With r²SCAN+rVV10, we obtain for disodium hexachlorostannate (P2<sub>1</sub>/c) a conventional cell volume (Z = 2) of 434.0 Å³.

With r²SCAN, we obtain for TiPtSi (P-62m) a unit cell volume (9 atoms) of 133.5 Å³.

Calculations on MnNi<sub>2</sub> (I4<sub>1</sub>/amd) with MACE-MPA-0 (machine-learned potential) yield a conventional cell volume (24 atoms) of 281.3 Å³ and a volume per atom of 11.72 Å³.

With SCAN, we obtain for AlB2-type hafnium diboride a conventional cell volume (3 atoms) of 29.29 Å³ and a volume per atom of 9.762 Å³.

With r²SCAN-L, we obtain for Zr<sub>4</sub>N<sub>3</sub> (Cmmm) a unit-cell volume of 194.2 Å³ and a number of formula units Z of 2.

With TM, we obtain for TaGe (I4<sub>1</sub>md) a unit cell volume (8 atoms) of 140.3 Å³.

With rVV10, we obtain for Ti3TeO5 (P31m) a volume of the conventional unit cell of 150.9 Å³, a number of atoms in the cell of 9 and a volume per atom of 16.77 Å³.

Calculations on CdHg<sub>2</sub>Zn<sub>2</sub>S<sub>5</sub> (Imm2) with r²SCAN yield a volume of the unit cell of 462.8 Å³, a number of formula units Z of 2 and a volume per atom of 23.14 Å³.

Calculations on cubic antiperovskite Na<sub>3</sub>OI with OFR2 yield a unit-cell volume of 99.51 Å³ and a number of atoms in the cell of 5.

Calculations on In<sub>3</sub>Li (Pm-3m) with PBEsol yield a unit cell volume of 89.96 Å³ and a number of atoms in the cell of 4.

With r²SCAN, we obtain for CsCu<sub>4</sub>As<sub>2</sub> (R-3m) a unit cell volume (hexagonal axes, 21 atoms) of 408.7 Å³.

Calculations on monoclinic ZrO2 (P21/c) with rigid-ion Morse (force field) yield a volume of the conventional unit cell (Z = 4) of 141.6 Å³.

With r²SCAN+rVV10, we obtain for Sr<sub>2</sub>Sn(Se<sub>4</sub>)(OH)<sub>6</sub>·6H<sub>2</sub>O (P-1) a unit cell volume of 408.5 Å³ and a number of formula units Z of 1.

Calculations on wurtzite CdSe (P63mc) with LDA yield a unit cell volume of 110.2 Å³ and a number of formula units Z of 2.

Calculations on LuNbO4 (P-4m2) with PBE+rVV10L yield a volume of the conventional unit cell of 68.19 Å³ and a number of formula units Z of 1.

Calculations on Zr<sub>2</sub>Zn<sub>2</sub>Al<sub>3</sub>In (Fmmm) with r²SCAN yield a conventional cell volume of 561.9 Å³, a number of formula units Z of 4 and a volume per atom of 17.56 Å³.